DFT results

HfPt6Ag (space group R-3m) was studied in r2SCAN, where its magnetic moment equals 0.00 μB per atom.